First-principles data

CuMg [Pm-3m] was studied in AM05, where its unit cell volume (2 atoms) equals 30.32 Å³.
Within SevenNet-0 (machine-learned potential), Ge2Ni2PdW [P4mm] is found to have a unit cell volume (6 atoms) of 83.23 Å³.
Mn3Si [Fm-3m] was studied in SevenNet-l3i5 (machine-learned potential), where its unit cell volume (16 atoms) equals 179.0 Å³ and its volume per atom equals 11.19 Å³.
PtPd2Cu [Cmcm] was studied in EAM (force field), where its unit cell volume equals 222.7 Å³ and its number of formula units Z equals 4.
BrNd3S8Si2 [C2/c] was studied in r2SCAN, where its unit cell volume equals 1322 Å³, its number of formula units Z equals 4 and its volume per atom equals 23.60 Å³.
Within SevenNet-l3i5 (machine-learned potential), Fe3Pt [Pm-3m] is found to have a unit cell volume of 52.29 Å³, a number of atoms in the cell of 4 and a volume per atom of 13.07 Å³.
As4In5Sb [I-4] was studied in HSE06, where its unit cell volume (20 atoms) equals 594.1 Å³.
Within HSEsol, BiGaHRb [P3m1] is found to have a unit cell volume (Z = 1) of 107.3 Å³ and a volume per atom of 26.82 Å³.
Within r2SCAN+U, Mn4NaO8 [P2] is found to have a unit cell volume (52 atoms) of 546.0 Å³.
Within LDA, Sc3C [R-3m] is found to have a unit cell volume (hexagonal axes) of 221.1 Å³ and a number of formula units Z of 3.
Within r2SCAN, AsBaLaO5Zr2 [P4/nmm] is found to have a unit cell volume (Z = 2) of 343.0 Å³.
Within PBEsol, Ti5W2Zn4Zr [I4/mmm] is found to have a unit cell volume of 378.1 Å³ and a number of atoms in the cell of 24.